Q: What does DFT-r2SCAN give for CaY2S3 (C2/m, no. 12)?
A: The net magnetisation is 0.00 μB per formula unit.